DFT results

formula & space group & case & functional & remark & result \\
\hline
ZnAl2GeN4 & I-42m & - & PBEsol, with the gap widened to HSE06's & - & high-frequency dielectric constant with the band gap corrected to the HSE06 value 4.6; total (electronic + ionic) dielectric constant with the gap shifted to that of HSE06 8.7 \\
BaSrCeCrO6 & P1 & - & r2SCAN+U & - & Sr quadrupolar coupling constant C_Q (absolute value) 15.0 MHz; highest Sr NQR frequency 2.48 MHz; main component V_zz of the EFG tensor at Cr -8.09 ×10²¹ V/m²; quadrupole asymmetry parameter for chromium 0.10; Cr quadrupolar coupling constant C_Q (absolute value) 29.3 MHz; highest Cr NQR frequency 14.7 MHz \\
beta-Dy2B4O9 & - & - & r2SCAN shifted to the HSE06 gap & 4f levels left out & lowest photon energy with direct absorption coefficient α_dir ≥ 1 μm⁻¹ 7.63 eV; computed excess of the optical onset over the energy gap 0.11 eV; lowest photon energy with direct absorption coefficient α_dir ≥ 10 μm⁻¹ 8.39 eV; direct absorption coefficient at 589 nm 0.00 per μm; maximum theoretical PV efficiency for a 0.5-micrometer-thick absorber (direct absorption only) 0.0 % \\
ScHf3 & P63/mmc & - & r²SCAN & - & ρλ figure of merit along the worst transport axis 21.1 ×10⁻¹⁶ Ω m² \\
W2MoTe2S4 & P-6m2 & - & r2SCAN+rVV10 & - & formation enthalpy -0.63 eV atom⁻¹ \\
UHf4N5 & R-3m & - & r²SCAN & - & shear modulus 159 GPa; tensile modulus 395 GPa \\
Te in place of N at the interface of TiN(111) on GaN(10-10) & - & 3.03×10¹⁴ per cm² & HSE & includes band bending; a lone dopant may differ; an idealized interface; the same calculation in r2SCAN failed its lab check on Si and Ge & change in n-type Schottky barrier height (doped − undoped) -0.37 eV \\
Ba2MgSbAs & Cmc21 & p-type conduction & HSE06+SOC & - & thermopower S with 1e+18 carriers/cm³ at 300 K 436 μV K⁻¹; thermopower S with 1e+19 carriers/cm³ at 300 K 251 μV K⁻¹; thermopower S with 1e+20 carriers/cm³ at 300 K 111 μV K⁻¹; thermopower S with 1e+21 carriers/cm³ at 300 K 27 μV K⁻¹ \\
olivine-type Ca2GeO4 & - & Ca vacancy, Wyckoff 4a (0, 0, 0), at the chemical potential limit that most favors the defect & r2SCAN with HSE06 band edges & further charges may be stable & formation energy at the VBM for charge state +2 2.77 eV; formation energy at the VBM for charge state +1 3.42 eV; formation energy at the VBM for charge state 0 4.55 eV; formation energy at the VBM for charge state -1 5.28 eV; formation energy at the VBM for charge state -2 7.68 eV \\
Hf2TaC3 & Pnma & Ga interstitial & r²SCAN & with one C atom pushed out of its site, with the framework broken & Ga binding energy (one added atom) -6.94 eV \\
monoclinic In6S7(101) on top of rhombohedral InSe(0001) & - & - & r2SCAN+rVV10 with HSE06 band edges & - & VBM of In6S7 relative to InSe 0.845 eV; CBM of In6S7 relative to InSe 0.426 eV \\
L10 TaIr & - & - & r²SCAN & - & lowest zone-center optical phonon frequency (negative if imaginary) 124.4 cm⁻¹ \\
RbK2UBr6 & R3 & - & r2SCAN+U & - & nearest-neighbour U–Br distance 2.94 Å; nearest-neighbour K–Br distance 3.24 Å; nearest-neighbour Rb–Br distance 3.36 Å \\
Ra3CaTa2O9 & P-3m1 & - & r²SCAN & - & energy above the convex hull 0.0 meV atom⁻¹; atomisation energy per atom 6.47 eV atom⁻¹; calculated density 8.91 g/cm³; formation energy per atom including spin-orbit coupling -3.272 eV atom⁻¹ \\
4H-SiC & P63mc & Be on Si's site next to Cl on C's site & HSE & - & binding energy of the complex (p-type limit, E_F = E_v, positive = bound) 3.03 eV; binding energy of the complex (E_F = E_v + E_g/2, positive = bound) 4.51 eV; binding energy of the complex (n-type limit, E_F = E_c, positive = bound) 2.11 eV; binding energy of the complex (neutral defects, positive = bound) 6.95 eV \\
Pb3SnTe4 & Pmn21 & (010) surface plane, terminated by 2 Te, with 2 Pb beneath, from the bulk band edges & HSE & - & CBM depth below vacuum 3.43 eV \\